crystal	space group	method	result
BaCuSF	P4/nmm	r2SCAN	magnitude of e²qQ/h at the Cu site 8.35 MHz; position of the highest-frequency peak in the copper NQR spectrum 4.18 MHz; zz component of the S electric-field-gradient tensor in its principal axis system -1.10 ×10²¹ V/m²; ηQ(S) 0.00; magnitude of e²qQ/h at the S site 1.85 MHz; position of the highest-frequency peak in the sulfur NQR spectrum 0.926 MHz
MnSc₂CrO₆	P2₁/c	r²SCAN+U	magnitude of e²qQ/h at the Mn site 10.5 MHz; position of the highest-frequency peak in the manganese NQR spectrum 3.09 MHz; zz component of the Sc electric-field-gradient tensor in its principal axis system 5.18 ×10²¹ V/m²; ηQ(Sc) 0.63; magnitude of e²qQ/h at the Sc site 27.5 MHz; position of the highest-frequency peak in the scandium NQR spectrum 5.65 MHz
Rb₂MnAlSe₄	Fddd	r²SCAN+rVV10	magnitude of e²qQ/h at the Mn site 3.96 MHz; position of the highest-frequency peak in the manganese NQR spectrum 1.10 MHz; zz component of the Al electric-field-gradient tensor in its principal axis system 0.64 ×10²¹ V/m²; ηQ(Al) 0.71; magnitude of e²qQ/h at the Al site 2.26 MHz; position of the highest-frequency peak in the aluminum NQR spectrum 0.628 MHz
K₂ZnGeF₆	R3̄	r2SCAN	magnitude of e²qQ/h at the Zn site 0.759 MHz; position of the highest-frequency peak in the zinc NQR spectrum 0.228 MHz; zz component of the Ge electric-field-gradient tensor in its principal axis system 0.33 ×10²¹ V/m²; ηQ(Ge) 0.00; magnitude of e²qQ/h at the Ge site 1.58 MHz; position of the highest-frequency peak in the germanium NQR spectrum 0.264 MHz
CaCuPtO₄	Imma	r²SCAN+U	magnitude of e²qQ/h at the Cu site 76.1 MHz; position of the highest-frequency peak in the copper NQR spectrum 38.4 MHz
LaPd2Al4Si	P4/nmm	r2SCAN	magnitude of e²qQ/h at the Al site 5.93 MHz; position of the highest-frequency peak in the aluminum NQR spectrum 1.71 MHz; zz component of the Si electric-field-gradient tensor in its principal axis system -1.64 ×10²¹ V/m²; ηQ(Si) 0.00
Mn₂CrGa	P4/mmm	r2SCAN	magnitude of e²qQ/h at the Cr site 2.10 MHz; position of the highest-frequency peak in the chromium NQR spectrum 1.05 MHz; zz component of the Ga electric-field-gradient tensor in its principal axis system -3.82 ×10²¹ V/m²; ηQ(Ga) 0.00; magnitude of e²qQ/h at the Ga site 15.8 MHz; position of the highest-frequency peak in the gallium NQR spectrum 7.90 MHz
Cu₂NiAl	P4/mmm	r2SCAN	magnitude of e²qQ/h at the Ni site 11.8 MHz; position of the highest-frequency peak in the nickel NQR spectrum 5.92 MHz; zz component of the Al electric-field-gradient tensor in its principal axis system 0.60 ×10²¹ V/m²; ηQ(Al) 0.00; magnitude of e²qQ/h at the Al site 2.13 MHz; position of the highest-frequency peak in the aluminum NQR spectrum 0.638 MHz